First-principles data

Task: estimate the PBEsol result for CaPtGa in P6₃/mmc.
Answer: unit cell volume 121.0 Å³ and number of formula units Z 2

Task: estimate the HSE06 result for NaRuO₃ in R3̄c.
Answer: unit cell volume (hexagonal axes, 30 atoms) 319.8 Å³

Task: estimate the r2SCAN+D3(BJ)-ATM+SOC result for In₄NSb₂As in Pm.
Answer: unit cell volume 216.8 Å³ and number of atoms in the cell 8

Task: estimate the PBE result for AlInN₂ in P3m1.
Answer: unit cell volume 53.04 Å³ and number of formula units Z 1

Q: What does PET-OMAD-S (machine-learned potential) give for GaBAsSb in Cc?
A: The unit cell volume (Z = 4) is 317.7 Å³.

Task: estimate the r2SCAN result for La₂NiOsO₆ in P2₁/c.
Answer: unit cell volume (Z = 2) 247.4 Å³

Q: What does GFN1-xTB (tight binding) give for TiRu₃O₈ in Immm?
A: The unit cell volume is 246.0 Å³, the number of formula units Z is 2 and the volume per atom is 10.25 Å³.

Task: estimate the r2SCAN result for zinc-blende aluminium antimonide.
Answer: unit cell volume 235.7 Å³ and number of formula units Z 4

Task: estimate the r2SCAN+D3(BJ) result for Sb2SnSe5 in P1.
Answer: unit cell volume 267.2 Å³ and number of formula units Z 1

Task: estimate the MACE-MPA-0 (machine-learned potential) result for GeGaSbS₄ in I4̄m2.
Answer: unit cell volume (14 atoms) 306.3 Å³ and volume per atom 21.88 Å³

Q: What does r2SCAN give for BiO₂ (dibismuth tetroxide) in P2/c?
A: The unit cell volume is 174.5 Å³, the number of atoms in the cell is 12 and the volume per atom is 14.54 Å³.

Task: estimate the r2SCAN+rVV10 result for Fe₂P₂O₇ (iron(II) diphosphate) in P2₁/c.
Answer: unit cell volume 238.9 Å³, number of formula units Z 2 and volume per atom 10.86 Å³

Q: What does r2SCAN give for Mg₃Rh₂P₂ in Pbcm?
A: The unit cell volume is 455.3 Å³ and the number of formula units Z is 4.

Task: estimate the PBEsol result for PtTe₂ (platinum ditelluride) in P3̄m1.
Answer: unit cell volume (Z = 1) 72.29 Å³

Task: estimate the PBE0 result for SrMgSnSe₄ in Fdd2.
Answer: unit cell volume 6548 Å³ and number of atoms in the cell 224

Q: What does r2SCAN give for NbSi in Pnma?
A: The unit cell volume (Z = 4) is 122.9 Å³ and the volume per atom is 15.36 Å³.